| compound | symmetry | functional | unit cell volume [Å³] | number of formula units Z |
|---|---|---|---|---|
| Sr16Mn8O29 | P1 | r2SCAN+U | 731.9 | 1 |